r²SCAN run on Hf5CN4 [I4/m] finished: hull distance = 11 meV atom⁻¹, cohesive energy (E_coh) = 7.62 eV atom⁻¹, DOS at the Fermi level = 0.28 per eV per atom, unrenormalised electronic heat capacity coefficient = 6.6 mJ/(mol K²), theoretical density = 13.55 g/cm^3, heat of formation with spin-orbit effects included = -1.762 eV atom⁻¹
r²SCAN run on CoRhIr2 [I4/mmm] finished: hull distance = 19 meV atom⁻¹, cohesive energy (E_coh) = 6.10 eV atom⁻¹, DOS at the Fermi level = 0.68 per eV per atom, unrenormalised electronic heat capacity coefficient = 6.44 mJ/(mol K²), theoretical density = 16.88 g/cm^3, heat of formation with spin-orbit effects included = -0.009 eV atom⁻¹
r2SCAN+U run on double perovskite Sr2FeIrO6 [C2/m] finished: hull distance = 0.0 meV atom⁻¹, DOS at the Fermi level = 0.23 per eV per atom, unrenormalised electronic heat capacity coefficient = 5.4 mJ/(mol K²), theoretical density = 7.08 g/cm^3, heat of formation with spin-orbit effects included = -2.170 eV atom⁻¹
r2SCAN+rVV10 run on SrPd2Bi2 [P2_1/m] finished: hull distance = 0.0 meV atom⁻¹, cohesive energy (E_coh) = 3.82 eV atom⁻¹, DOS at the Fermi level = 0.41 per eV per atom, unrenormalised electronic heat capacity coefficient = 4.85 mJ/(mol K²), theoretical density = 9.50 g/cm^3, heat of formation with spin-orbit effects included = -0.596 eV atom⁻¹